Formula	Space group	System	Theory	Result
SnHfS<sub>4</sub>	#156	+4.5% strain along the [1-100] axis, no transverse cell relaxation	rVV10	min. optical phonon freq. at Γ (imag. as negative) 19.17 1/cm
SnBr<sub>2</sub>	#12	-	rVV10	min. optical phonon freq. at Γ (imag. as negative) 24.30 1/cm
TaAsO<sub>5</sub>	#129	-	r2SCAN	min. optical phonon freq. at Γ (imag. as negative) -75.49 1/cm; relative permittivity ε<sub>r</sub> (electronic contribution, averaged over directions) 3.967; mean long-wavelength refractive index 1.992; birefringence (n<sub>e</sub> − n<sub>o</sub>) 0.034
Al<sub>2</sub>SeS	#160	-	PBEsol	min. optical phonon freq. at Γ (imag. as negative) 71.57 1/cm
Cr<sub>2</sub>FeS<sub>4</sub>	#12	-2.4% biaxial strain parallel to (001), zero out-of-plane strain	SevenNet-0 (machine-learned potential)	min. optical phonon freq. at Γ (imag. as negative) 92.59 1/cm
Ni<sub>2</sub>PdMoGe<sub>2</sub>	#99	-1% uniaxial deformation along [001]	PBEsol	min. optical phonon freq. at Γ (imag. as negative) 99.89 1/cm
CuCd<sub>4</sub>	#139	in the Au<sub>4</sub>Cu lattice	r2SCAN	min. optical phonon freq. at Γ (imag. as negative) 65.31 1/cm
InGaAsSb	#156	(11-20)-plane biaxial strain: +1.5%	PBEsol	min. optical phonon freq. at Γ (imag. as negative) 26.15 1/cm